DFT results

Q: What does r2SCAN give for a neutral arsenic monovacancy in chalcopyrite zinc germanium arsenide (As-rich limit)?
A: The unrelaxed formation energy is 2.93 eV.

Task: estimate the r2SCAN result for a neutral iridium monovacancy in lanthanum iridium oxide (La$_3$Ir$_3$O$_{11}$) in Pn$\bar{3}$ (Ir-rich limit).
Answer: unrelaxed formation energy 6.00 eV

Q: What does r2SCAN+rVV10 give for a neutral V vacancy in AgVP2S6 in P2/c (V-rich)?
A: The unrelaxed formation energy is 5.33 eV and the change of net moment is 1 μB.

Task: estimate the r2SCAN result for a neutral scandium monovacancy in Sc-Ta-Rh compound Sc$_4$TaRh$_5$ in P4/mmm (Wyckoff site 2g, x = 0, y = 0, z = 0.2, scandium-rich environment).
Answer: unrelaxed formation energy 3.11 eV and change of net moment 0.0 μB

Q: What does r2SCAN+rVV10 give for a neutral arsenic monovacancy in ordered AlSb$_{0.5}$As$_{0.5}$ in P$\bar{4}$m2 (As-rich limit)?
A: The unrelaxed formation energy is 4.80 eV.

Q: What does r2SCAN give for a neutral carbon monovacancy in titanium aluminum carbide (Ti$_5$Al$_2$C$_3$) in R$\bar{3}$m (C-rich chemical potential, lattice site 6c, frac. coords. [0, 0, 0.36])?
A: The unrelaxed formation energy is 2.99 eV and the change of net moment is 0.0 μB.

Task: estimate the r2SCAN result for a neutral copper monovacancy in Ni-Cu-Au compound Ni$_2$Cu$_8$Au in C2/m (4i site at (0.45, 0, 0.28), Cu-rich conditions).
Answer: unrelaxed formation energy 1.02 eV and change of net moment 0.0 μB

Q: What does r2SCAN give for a neutral Sc vacancy in Sc3Rh5B2 in P4/mbm (site 2a at 0 0 0, Sc-rich)?
A: The unrelaxed formation energy is 4.04 eV and the change of net moment is 0.0 μB.

Q: What does r2SCAN give for a neutral Li vacancy in Li7NbO6 in R3 (site 9b at 0.02 0.73 0.56, Li-rich)?
A: The unrelaxed formation energy is 4.87 eV and the change of net moment is 1 μB.

Task: estimate the r2SCAN result for a neutral gallium monovacancy in luzonite-type In$_{0.25}$Ga$_{0.75}$P (Ga-rich limit).
Answer: unrelaxed formation energy 4.89 eV

Q: What does r2SCAN give for a neutral boron monovacancy in YBO$_2$Se in Cmc2$_1$ (B-rich limit)?
A: The unrelaxed formation energy is 10.97 eV.

Q: What does r2SCAN give for a neutral cobalt monovacancy in C15 NbCo$_2$ (Co-rich limit)?
A: The unrelaxed formation energy is 2.33 eV and the change of net moment is -0.2 μB.

Q: What does r2SCAN give for a neutral oxygen monovacancy in SrB$_4$O$_7$ (strontium tetraborate) in Pmn2$_1$ (4b site (0.14, 0.73, 0.13), under O-rich conditions)?
A: The unrelaxed formation energy is 6.96 eV and the change of net moment is 0.0 μB.

Task: estimate the r2SCAN result for a neutral vanadium monovacancy in V-Al compound V$_7$Al$_{45}$ in C2/m (8j site at (0.09, 0.33, 0.42), V-rich conditions).
Answer: unrelaxed formation energy 2.16 eV

Task: estimate the r2SCAN result for a neutral calcium monovacancy in calcium copper rhodium oxide (CaCu$_3$Rh$_4$O$_{12}$) in Im$\bar{3}$ (Ca-rich limit) (remark: Another defect let the crystal relax to a form that is 3 meV per atom lower, so the crystal may be unstable, though in a metal so small a gain may come from the sampling of k-points).
Answer: unrelaxed formation energy 7.93 eV and change of net moment 2.2 μB

Q: What does r2SCAN give for a neutral ruthenium monovacancy in 6H-barium ruthenate in P6$_3$/mmc (under Ru-rich growth conditions, lattice site 4f (1/3, 2/3, 0.66))?
A: The unrelaxed formation energy is 4.65 eV and the change of net moment is 2 μB.

Task: estimate the r2SCAN result for a neutral oxygen monovacancy in Cu$_5$SnO$_4$(BO$_3$)$_2$ in P2$_1$/c (Wyckoff 4e, x = 0.09, y = 0.11, z = 0.41, oxygen-rich growth conditions).
Answer: unrelaxed formation energy 3.54 eV and change of net moment 0.0 μB

Q: What does r2SCAN+rVV10 give for a neutral selenium monovacancy in mercury cadmium selenide (HgCd$_2$Se$_3$) in Cc (4a position, fractional coordinates 0.37, 0.42, 0.12, selenium-rich environment)?
A: The unrelaxed formation energy is 2.51 eV and the change of net moment is 0.0 μB.

Q: What does r2SCAN give for a neutral strontium monovacancy in Sr-Ni-In compound SrNiIn$_4$ in Cmcm (Sr-rich limit)?
A: The unrelaxed formation energy is 2.90 eV and the change of net moment is 0.0 μB.

Q: What does r2SCAN+rVV10 give for a neutral bromine monovacancy in Sc$_7$CBr$_{12}$ in R3 (9b site (0.19, 0.05, 0.14), under Br-rich conditions)?
A: The unrelaxed formation energy is 3.92 eV and the change of net moment is 3 μB.

Task: estimate the r2SCAN result for a neutral silver monovacancy in Mn-Pd-Ag compound MnPd$_{12}$Ag$_3$ in P4/mmm (Wyckoff site 2g, x = 0, y = 0, z = 0.25, silver-rich environment).
Answer: unrelaxed formation energy 1.62 eV and change of net moment 0.5 μB

Task: estimate the r2SCAN result for a neutral P vacancy in MoP in P-6m2 (P-rich).
Answer: unrelaxed formation energy 3.52 eV and change of net moment 0.0 μB